According to r2SCAN+rVV10, C₈H₉NO (space group P-1, triclinic) has an energy above hull (E_hull) of 142 meV atom⁻¹, an energy of cohesion of 4.93 eV per atom and a density of 1.35 g/cm^3.
At the r2SCAN level, Sr₂YbOsO₆ (space group P2₁/c, monoclinic) shows an energy above hull (E_hull) of 0.0 meV atom⁻¹, an energy of cohesion of 5.74 eV per atom, a density of 7.79 g/cm^3 and a DFT+SOC formation energy of -2.679 eV per atom.